DFT results

NaLiAu (space group Fmmm, orthorhombic) was studied in r²SCAN, where its unit cell volume equals 514.1 Å³, its number of formula units Z equals 8 and its volume per atom equals 21.42 Å³.
Within r2SCAN+rVV10, K2Sc2PaSe6 (space group C2/m, monoclinic) is found to have a conventional cell volume of 641.7 Å³, a number of atoms in the cell of 22 and a volume per atom of 29.17 Å³.
Within GGA-PBE, SiGe3 (space group P-4m2, tetragonal) is found to have a unit-cell volume (4 atoms) of 91.25 Å³.
SrMg2Sn2 (space group I4/mmm, tetragonal) was studied in r²SCAN, where its unit-cell volume (Z = 2) equals 281.6 Å³ and its volume per atom equals 28.16 Å³.
Al4NPAs2 (space group P-4m2, tetragonal) was studied in GFN1-xTB (tight binding), where its volume of the unit cell equals 149.7 Å³ and its number of atoms in the cell equals 8.
RbOsOF4 (space group C2/m, monoclinic) was studied in r2SCAN+rVV10, where its cell volume V (14 atoms) equals 204.5 Å³.
Within SevenNet-0 (machine-learned potential), Hf4IrAu (space group P4/mmm, tetragonal) is found to have a conventional cell volume of 118.3 Å³ and a number of formula units Z of 1.
cubic ZrN was studied in GGA-PBE, where its volume of the unit cell (Z = 4) equals 97.10 Å³ and its volume per atom equals 12.14 Å³.